DFT results

YTi0.375V0.625O3 (#62), disordered solid solution | r2SCAN+U | mean sizes of spin moments in atomic spheres (Ti) 0.13 μB | mean sizes of spin moments in atomic spheres (V) 1.84 μB